DFT results

β-Ga1.5Al0.5O3/β-Al0.75In0.5Ga0.75O3 heterojunction grown on β-Ga2O3(010) / a dielectric-dependent hybrid + SOC / CBO (β-Al0.75In0.5Ga0.75O3 relative to β-Ga1.5Al0.5O3): -0.506 eV / theoretical bandgap of β-Ga1.5Al0.5O3: 5.440 eV / theoretical bandgap of β-Al0.75In0.5Ga0.75O3: 4.960 eV
TlThSe2Cl (space group No. 11) / r2SCAN+rVV10 / convex hull distance ΔE_hull: 59 meV atom⁻¹ / cohesive energy Ec: 4.75 eV/atom / density: 6.33 g/cm^3 / formation energy per atom including spin-orbit coupling: -1.633 eV/atom
CaLa2Cu2 (space group P4/mbm) / r2SCAN / V/N: 27.2 Å³ per atom
CoGeTe (space group No. 61), neutral vacancy on the Ge sublattice, 24-site supercell / LDA (remark: doubtful: the moment doesn't fit the electron count, so bands are partly filled on this k-mesh) / net magnetic moment of the simulation cell (spin only): 1.615 μB / largest single-site spin moment (m_max): 0.694 μB